LuNi2Cd (Fm-3m), spin-orbit: if heavy by Eliashberg theory (on r2SCAN's linear response, with PBEsol's spin-orbit correction) -> coherence length ξ of the defect-free superconductor from r2SCAN, with any correction for spin-orbit interaction 4299 nm, electron–phonon coupling constant times mean square phonon energy 61 meV²